- Cs2Sn2Cl3Br3 [Pmm2, orthorhombic]: PET-MAD-S 1.6+D3(BJ) (machine-learned potential) volume of the unit cell 363.9 Å³, number of formula units Z 1, volume per atom 36.39 Å³
- LiNbSO [C2/m]: MACE-MPA-0+D3(BJ) (machine-learned potential) volume of the unit cell (32 atoms) 410.5 Å³
- NaMgSb [P4/nmm, tetragonal]: PET-OMat-S+D3(BJ) (machine-learned potential) volume of the unit cell 157.2 Å³, number of formula units Z 2, volume per atom 26.21 Å³
- KNa2YCl6 [R3, rhombohedral]: r²SCAN volume of the unit cell (hexagonal axes) 837.8 Å³, number of formula units Z 3
- germanium ditelluride [P41212, tetragonal]: HSE volume of the unit cell 423.7 Å³, number of atoms in the cell 12
- TiV [P21/m]: r²SCAN volume of the unit cell 60.71 Å³, number of atoms in the cell 4
- aluminum antimonide [F-43m, cubic]: GGA-PBEsol volume of the unit cell (Z = 4) 234.7 Å³
- ZrTa2AlC2 [P63mc, hexagonal]: r²SCAN volume of the unit cell 168.9 Å³, number of atoms in the cell 12
- vanadium digermanide [Fddd, orthorhombic]: GGA-PBEsol volume of the unit cell (Z = 8) 344.3 Å³
- β-tin silicon: GGA-PBEsol volume of the unit cell (4 atoms) 60.02 Å³, volume per atom 15.00 Å³
- MgSc2Se2Te2 [P1, triclinic]: PET-OMat-S (machine-learned potential) volume of the unit cell (Z = 1) 237.2 Å³
- V9Os3Ir2B22 [P-6m2, hexagonal]: r²SCAN volume of the unit cell (Z = 1) 311.0 Å³
- w-indium nitride: LDA volume of the unit cell 60.11 Å³, number of formula units Z 2
- alpha-CsCl [Pm-3m]: vdW-DF-cx volume of the unit cell 65.21 Å³, number of formula units Z 1
- Ga4P2AsSb [P3m1, trigonal]: GFN1-xTB (tight binding) volume of the unit cell 194.7 Å³, number of formula units Z 1, volume per atom 24.33 Å³
- LuNpSe4 [Pmma, orthorhombic]: r²SCAN+rVV10 volume of the unit cell 287.2 Å³, number of atoms in the cell 12
- MgAl2HfO6 [P-3m1, trigonal]: r²SCAN+D3(BJ) volume of the unit cell (10 atoms) 109.8 Å³, volume per atom 10.98 Å³
- Sc4Ni2Tl5 [P2/m]: r²SCAN volume of the unit cell (11 atoms) 232.2 Å³
- BaCaMg2Au4Sn2 [C222, orthorhombic]: PET-MAD-S 1.6 (machine-learned potential) volume of the unit cell 484.6 Å³, number of atoms in the cell 20, volume per atom 24.23 Å³
- TaMo5N6 [C2/m, monoclinic]: PET-MAD-S 1.6 (machine-learned potential) volume of the unit cell 243.3 Å³, number of formula units Z 2, volume per atom 10.14 Å³
- Ta2MoN3 [P-62c, hexagonal]: GGA-PBEsol volume of the unit cell 132.4 Å³, number of atoms in the cell 12, volume per atom 11.03 Å³
- CaLa5P6 [C2/m, monoclinic]: r²SCAN+rVV10 volume of the unit cell (Z = 2) 655.4 Å³
- ScIrAl2 [Cmcm, orthorhombic]: r²SCAN volume of the unit cell 275.6 Å³, number of atoms in the cell 16
- indium(I) bromide [Pm-3m, cubic]: SCAN volume of the unit cell (2 atoms) 62.70 Å³
- FeNi2O4 [Fd-3m, cubic]: SevenNet-0 (machine-learned potential) volume of the unit cell 585.1 Å³, number of formula units Z 8
- RuAgO3 [Pmmm]: GGA-PBEsol volume of the unit cell 58.90 Å³, number of formula units Z 1
- In2GaAlS6 [P-6m2, hexagonal]: GGA-PBE volume of the unit cell (10 atoms) 214.5 Å³
- VWO5 [I4mm, tetragonal]: GGA-PBE volume of the unit cell 236.6 Å³, number of formula units Z 2
- HfAuCuIn [F-43m, cubic]: r²SCAN volume of the unit cell 282.5 Å³, number of atoms in the cell 16
- Sc2InAlN4 [P4/mmm, tetragonal]: GGA-PBE volume of the unit cell 90.17 Å³, number of formula units Z 1
- Cu2CdSiS4 [Ama2, orthorhombic]: GGA-PBEsol volume of the unit cell 618.8 Å³, number of formula units Z 4
- Ag3Cd2BiO6 [C2/m]: mBEEF volume of the unit cell 387.4 Å³, number of atoms in the cell 24